Computed values

When TiNbB3 (Cmcm) is calculated with r²SCAN, the formation energy relative to the convex hull is 19 meV atom⁻¹, the crystal binding energy relative to isolated atoms is 6.93 eV/atom, the density of states at the Fermi level is 0.15 per eV per atom, the bare linear specific-heat coefficient γ_b is 1.75 mJ/(mol K²) and the density is 5.93 g cm⁻³.